Computed values

AsPTa2 (Imm2, no. 44) | PET-OMAD-S (machine-learned potential) | volume of the unit cell: 130.1 Å³ | number of formula units Z: 2 | volume per atom: 16.27 Å³